DFT results

When Rb4CuGe2O7 (space group P-1) is calculated with r2SCAN+U, the largest spin moment within a sphere is 0.64 μB. We ran DFT-PBEsol on Ta3Ir4Cu (space group Pmmm) and found that its bulk modulus is 291 GPa. When an O-site vacancy in strontium hexagallate (space group P6_3/mmc) (6h site at (0.82, 0.64, 0.25), under the most favorable growth conditions for the defect) is calculated with r2SCAN with HSE06 band edges (remark: further charges may be stable; By its imaginary polar vibration the perfect crystal would distort at 0 K, and these numbers are for the undistorted form), the formation energy with Fermi level in mid gap is -0.25 eV. We ran hybrid DFT (HSE06) on ZrTi2Nb6(001) surface (space group C2/m) (14.0 Å thick layer) and found that its work function is 4.51 eV.